| Crystal | Symmetry | Theory | Calculated smallest valence-to-conduction band gap at the same k-point [eV] |
|---|---|---|---|
| trigonal K5 P2 Rb1 | P3m1 | TASK | 2.209 |